tetragonal Ta₃Si₂ (space group P4/mbm, #127) was studied in DFT (PBEsol), where its cell volume (Z = 2) equals 154.7 Å³ and its volume per atom equals 15.47 Å³. Within r2SCAN meta-GGA, orthorhombic KNiF₅ (space group P2₁2₁2₁, #19) is found to have a cell volume of 370.7 Å³ and a number of atoms in the cell of 28. Within r²SCAN+U+rVV10, orthorhombic Rb₂V₂HCl₅ (space group Amm2, #38) is found to have a cell volume (40 atoms) of 984.8 Å³ and a volume per atom of 24.62 Å³. rhombohedral Mg₂FeCu₃ (space group R3̄m, #166) was studied in PET-OMat-S (machine-learned potential) (remark: not the ground state), where its cell volume (hexagonal axes, Z = 3) equals 263.3 Å³. Within r2SCAN meta-GGA, Heusler TiCo₂Sn (space group Fm3̄m, #225) is found to have a cell volume (Z = 4) of 222.2 Å³. Within r²SCAN+D4, monoclinic NO2 (space group P21/c) is found to have a cell volume (Z = 4) of 152.3 Å³. Within r2SCAN meta-GGA, Cd2Pb2PSb3 (space group C2) is found to have a cell volume of 543.5 Å³ and a number of formula units Z of 2. Within r2SCAN meta-GGA, orthorhombic LaZrIn₂ (space group Pmmm, #47) is found to have a cell volume (4 atoms) of 103.9 Å³. orthorhombic Mg₄STeSe₂ (space group Amm2, #38) was studied in r2SCAN meta-GGA, where its cell volume equals 433.3 Å³ and its number of formula units Z equals 2. U7Pb2B10 (space group P-3m1) was studied in DFT (PBE), where its cell volume equals 264.5 Å³, its number of formula units Z equals 1 and its volume per atom equals 13.92 Å³. Within r2SCAN meta-GGA, cubic Sr₃NF₃ (space group Pm3̄m, #221) is found to have a cell volume of 136.6 Å³ and a number of formula units Z of 1. Within r2SCAN meta-GGA, rhombohedral Zr₂Rh₄AlSb (space group R3̄m, #166) is found to have a cell volume (hexagonal axes) of 396.6 Å³ and a number of atoms in the cell of 24.